compound  symmetry  case  method  remark  E_f [eV atom⁻¹]  observed
Ba3CaSn2Bi2  Fmmm  -  DFT-HSE06  -  -0.70  -
Cr3MnSn2  No. 99  -  DFT (LDA)  -  0.27  -
PbY2Te4  R-3m  -  r2SCAN+rVV10  -  -1.28  -
Ca2Pt5InAl2  No. 127  -  DFT-r2SCAN  -  -0.94  -
Nb2Mn3Si  No. 166  -  SevenNet-l3i5 (machine-learned potential)  -  -0.43  -
Ru0.75Fe0.25Al6  No. 63  substitutionally disordered alloy  DFT-r2SCAN  -  -0.29  -
CuCoAlSe4  P4122  -  DFT-r2SCAN  -  -0.54  -
rhombohedral Bi2Se3  -  -  DFT (LDA)  -  -0.36  formation enthalpy = -140.2 kJ/mol, or -0.2906 eV/atom
KAgO2  Pmmm  -  DFT-PBEsol  -  -0.75  -
PdInIrO6  No. 163  -  DFT-r2SCAN  -  -0.94  -
BaPa2O6  No. 62  -  DFT-r2SCAN  -  -3.75  -
LiAgPbF6  No. 149  -  BEEF-vdW  -  -2.04  -
Cs3Ba2UTe6  C2/m  -  r2SCAN+rVV10  -  -1.50  -
PbBi2Se4  R-3m  -  rev-vdW-DF2  -  -0.43  -
Ni5Ag4  No. 87  -  DFT-r2SCAN  -  0.31  -
Li2NiRh5B2  No. 127  -  DFT-r2SCAN  -  -0.32  -
MgHg3Se4  No. 215  -  r2SCAN+rVV10  -  -0.52  -
MgPb2ZnTe4  No. 160  -  DFT (LDA)  doubtful: it includes the strain energy of another functional's geometry  -0.28  -
ScFe3C  No. 221  -  DFT-r2SCAN  -  0.00  -
V3PtN  No. 47  -  MS-PBEl  doubtful: it includes the strain energy of another functional's geometry  -0.74  -
LiTl2MoF6  No. 225  -  r2SCAN+U  -  -2.57  -
CsAlO2  No. 227  -  DFT-r2SCAN  -  -2.79  -
Fe3CoSi4  R3  -  DFT-r2SCAN  -  -0.34  -
Ba4AgGe3  No. 25  -  DFT-r2SCAN  -  -0.56  -
HfPdCu4  No. 216  -  DFT-PBEsol  -  -0.34  -
Cs2Sr2NpO6  No. 12  -  r2SCAN+U  -  -2.78  -
ReSTe  No. 187  -  r2SCAN+rVV10  -  -0.06  -
Pd6Si2B  P-62m  -  DFT-r2SCAN  -  -0.49  -
GaAl4P2As3  No. 119  -  DFT (LDA)  -  -0.51  -
CuP4  No. 14  -  DFT-r2SCAN  -  -0.05  -
Pb4CdTe2Se3  No. 8  -  BEEF-vdW  -  -0.49  -
ZrWO4  C2/c  -  DFT-r2SCAN  -  -2.74  -